First-principles data

Formula & Symmetry & Functional & Result \\
\hline
rock-salt SrO & Fm$\bar{3}$m & AM05 & cell volume V (8 atoms) 135.4 Å³ \\
Sr$_{4}$BiTe$_{3}$ & Pm$\bar{3}$m & r²SCAN+rVV10 & cell volume V (8 atoms) 300.0 Å³ \\
Y$_{3}$BiRu$_{4}$O$_{14}$ & R$\bar{3}$m & r2SCAN & cell volume V (hexagonal axes, 66 atoms) 795.3 Å³ \\
CoNi$_{3}$Cu$_{2}$Sn$_{2}$ & Fmmm & SCAN+rVV10 & cell volume V (32 atoms) 404.9 Å³ \\
Ca$_{4}$Al$_{2}$TaNbO$_{12}$ & I4/mmm & r²SCAN+rVV10 & cell volume V 458.3 Å³; number of formula units Z 2 \\
Y$_{2}$Sc$_{2}$CSn$_{2}$ & I4/mmm & PBEsol & cell volume V (14 atoms) 312.4 Å³; volume per atom 22.31 Å³ \\
ZnPt$_3$B & Cmcm & r2SCAN & cell volume V 275.2 Å³; number of formula units Z 4 \\
Ag$_{2}$V$_{3}$S$_{6}$Se & P$\bar{6}$2m & PBEsol & cell volume V 197.5 Å³; number of formula units Z 1 \\
NpCuPO & P4/nmm & r2SCAN & cell volume V 117.9 Å³; number of formula units Z 2; volume per atom 14.74 Å³ \\
Cs$_{3}$Cd$_{4}$F$_{12}$ & Im$\bar{3}$m & r2SCAN & cell volume V 690.1 Å³; number of atoms in the cell 38 \\
beta-CdUO$_{4}$ & - & PBE & cell volume V 176.9 Å³; number of atoms in the cell 12 \\
MoGaSb & I4mm & MACE-MPA-0 (machine-learned potential) & cell volume V 104.9 Å³; number of formula units Z 2; volume per atom 17.49 Å³ \\
Ti4Ru2RhPb2 & I4/mmm & r2SCAN & cell volume V 324.7 Å³; number of atoms in the cell 18; volume per atom 18.04 Å³ \\
Ca$_{2}$Pd & I4/mcm & r2SCAN & cell volume V 328.4 Å³; number of atoms in the cell 12 \\
Mg$_{4}$PdSn & I422 & r2SCAN & cell volume V (Z = 2) 253.0 Å³; volume per atom 21.08 Å³ \\
CdHg3Se2STe & Cm & Stillinger-Weber (force field) & cell volume V 457.4 Å³; number of formula units Z 2; volume per atom 28.59 Å³ \\